Calculated properties

When rhombohedral MgB2GeO6 (No. 148) (+1.5% biaxial strain in the (11-20) plane) is calculated with DFT (r2SCAN), the strain normal to the (11-20) plane is -0.637 %.